First-principles data

| compound | space group | theory | wavelength of the dip in R(λ) [nm] | reflectance at the local minimum of the reflection spectrum [%] |
|---|---|---|---|---|
| SrCaGaSn | Amm2 | DFT (r2SCAN) | 570 | 43 |
| Sc2Ru5GaB2 | P4/mbm | DFT (r2SCAN) | 540 | 37 |